Computed values

| crystal | symmetry | functional | result |
|---|---|---|---|
| Mn4AsCl5 | P-1 | r2SCAN+U+rVV10 | unit cell volume (Z = 2) 466.0 Å³ |
| Ge7Si | P3m1 | Tersoff (force field) | volume of the unit cell (8 atoms) 178.2 Å³ |
| GeSi2P4 | P21/m, no. 11 | PET-OMat-S (machine-learned potential) | unit cell volume 315.8 Å³; number of atoms in the cell 14 |
| Ti2CrN3 | I4/mmm, no. 139 | DFT (LDA) | volume of the unit cell 105.8 Å³; number of formula units Z 2 |
| GeReS3 | P21/c | vdW-DF-cx | cell volume V 753.2 Å³; number of formula units Z 8; volume per atom 18.83 Å³ |
| TiW2Mo4Al | R3m, no. 160 | PET-OMat-S (machine-learned potential) | unit-cell volume (hexagonal axes) 754.9 Å³; number of atoms in the cell 48 |
| LuPt2Si2 | C2/m, no. 12 | DFT (r2SCAN) | cell volume (10 atoms) 169.6 Å³ |
| Cu2O(SeO3) | P213 | DFT (r2SCAN) | unit cell volume 711.2 Å³; number of formula units Z 8 |
| Zn3SnO5 | Pmc21, no. 26 | r2SCAN+rVV10 | volume of the unit cell (18 atoms) 209.5 Å³ |
| RbAgPuTeSe2 | P21/m | r2SCAN+rVV10 | unit cell volume 371.3 Å³; number of atoms in the cell 12 |
| W2SnReS8 | P3m1 | rVV10 | unit cell volume 236.8 Å³; number of atoms in the cell 12 |
| K2CdPb | Cmcm | r2SCAN+rVV10 | unit cell volume 601.3 Å³; number of atoms in the cell 16; volume per atom 37.58 Å³ |
| C11H8N3NiS4 | P-1, no. 2 | r2SCAN+rVV10 | volume of the unit cell 706.3 Å³; number of formula units Z 2 |
| FeCr2S4 | R-3m | DFT (PBE) | cell volume (hexagonal axes) 753.5 Å³; number of atoms in the cell 42 |
| InAl3As2Sb2 | P3m1, no. 156 | DFT (r2SCAN) | volume of the conventional unit cell 219.1 Å³; number of atoms in the cell 8 |
| Hf2NbTe2 | I4/mmm | rVV10 | unit-cell volume (10 atoms) 248.6 Å³; volume per atom 24.86 Å³ |
| ZrIrPtZn | I-4m2, no. 119 | HSE12s+SOC | unit-cell volume (Z = 2) 126.2 Å³ |
| C6H8N2O2 | P21/c | r2SCAN+rVV10 | unit cell volume (36 atoms) 298.9 Å³ |
| M-GdTaO4 | - | DFT (PBEsol) | unit cell volume (Z = 4) 298.1 Å³ |
| SrCaSc4O8 | F-43m, no. 216 | hybrid DFT (HSE06) | unit-cell volume 767.1 Å³; number of formula units Z 4 |
| La2PbHO | I-4m2, no. 119 | r2SCAN+rVV10 | conventional cell volume (Z = 2) 219.1 Å³ |
| Sc2ZrAlO | P4/mmm, no. 123 | DFT (r2SCAN) | unit cell volume (5 atoms) 84.45 Å³ |
| MgYZn4 | Immm | DFT (PBEsol) | conventional cell volume (Z = 2) 217.0 Å³ |
| BaPt4Sb6 | R-3, no. 148 | r2SCAN+rVV10 | unit cell volume (hexagonal axes) 812.5 Å³; number of formula units Z 3 |